First-principles data

Calculations on TmPS in Pnma with DFT-r2SCAN yield a K/G of 1.50, a compressional wave velocity of 5.05 km s⁻¹, a speed of sound (transverse waves) of 3.00 km s⁻¹, a mean acoustic wave velocity of 3.32 km s⁻¹, a Debye temperature of 371 K and a κph,min of 0.86 W m-1 K-1.